According to r2SCAN with HSE06 band edges, the Sr_Zn defect in SrZn2As2 in P-3m1 (growth conditions giving the lowest defect formation energy) has a formation energy with Fermi level in mid gap of 1.78 eV.
According to HSE, RbScBr3 in P63/mmc has a sizes of the largest moments within atomic spheres (Sc) of 0.49 μB.
According to r²SCAN, HfNbGe2Sb2 in P4mm has a states at Fermi level with spin-orbit coupling of 0.26 per eV per atom.
According to r²SCAN, TiFeCo2Sb2 in P-4m2 has a largest atomic moment of 3.20 μB, a magnetisation of 0.47 T, a size of the spin polarisation at Fermi level of 100 % and a lead of parallel spins over the best other order of 17 meV per magnetic atom.